Computed values

## δ-elemental chromium, (110) facet, outermost layer Cr, subsurface Cr
r2SCAN results
average surface energy: 3.84 J m⁻²
isotropic part of the mean tensile surface stress: 2.2 N/m
observed: Cr (Im-3m): mean surface energy = 2.3 J/m² (solid-vapor, at the melting point)

## B<sub>4</sub>Ti<sub>3</sub>W [Pm], (001) facet, outermost layer a half layer of Ti, subsurface B, B, Ti and W and, on the other side, outermost layer a half layer of Ti, subsurface Ti, B, B and W
r2SCAN results
average surface energy: 3.87 J m⁻²
isotropic part of the mean tensile surface stress: 1.2 N/m

## Al<sub>12</sub>Ru<sub>4</sub>Y<sub>3</sub> [P6<sub>3</sub>/mmc], (10-10) facet, outermost layer 2 Y, subsurface 4 Al and, on the other side, outermost layer 4 Al, subsurface Y
r2SCAN results
average surface energy: 1.61 J m⁻²
isotropic part of the mean tensile surface stress: 1.4 N/m

## CaPt<sub>5</sub> [P6/mmm], (10-10) facet, outermost layer CaPt, subsurface Pt and, on the other side, outermost layer Pt, subsurface 2 Pt
r2SCAN results
average surface energy: 1.59 J m⁻²
isotropic part of the mean tensile surface stress: 0.3 N/m

## HfTi2O [Cmmm], (110) surface, ending in Hf over Ti and, on the other side, ending in Ti over O
r2SCAN results
average surface energy: 2.69 J m⁻²
isotropic part of the mean tensile surface stress: 1.4 N/m

## GaIn<sub>4</sub>Zn [I422], (110) facet, outermost layer 2 In, subsurface In and, on the other side, outermost layer In, subsurface ZnGa
r2SCAN results
average surface energy: 0.40 J m⁻²
isotropic part of the mean tensile surface stress: 1.0 N/m

## C15 LaMg2 [Fd-3m], (100) surface, ending in La over 2 Mg and, on the other side, ending in 2 Mg over La
r2SCAN results
average surface energy: 0.94 J m⁻²
isotropic part of the mean tensile surface stress: 0.4 N/m

## dicobalt arsenide [Amm2], (011) facet, outermost layer Co, subsurface As and, on the other side, outermost layer Co, subsurface As, Co and Co
r2SCAN results
average surface energy: 1.52 J m⁻²
isotropic part of the mean tensile surface stress: 1.5 N/m

## BiO<sub>2</sub>Pr<sub>2</sub> [I4/mmm], (001) facet, outermost layer Pr, subsurface 2 O and, on the other side, outermost layer Bi, subsurface Pr
r2SCAN results
average surface energy: 1.23 J m⁻²
isotropic part of the mean tensile surface stress: -0.6 N/m

## CaSSeSr [R3m], (21-34) facet, outermost layer CaSSeSr, subsurface CaSSeSr
r2SCAN+rVV10 results
average surface energy: 0.82 J m⁻²
isotropic part of the mean tensile surface stress: 0.5 N/m

## BaPt2InSn [P21/m], (001) surface, ending in half a plane of Ba over Pt and, on the other side, ending in half a plane of Ba over Sn
r2SCAN results
average surface energy: 0.85 J m⁻²
isotropic part of the mean tensile surface stress: 0.5 N/m

## Bi<sub>3</sub>SbTe<sub>6</sub> [P2<sub>1</sub>/m], (001) facet, outermost layer Te, subsurface Bi and Te
r2SCAN+rVV10 results
average surface energy: 0.26 J m⁻²
isotropic part of the mean tensile surface stress: 0.3 N/m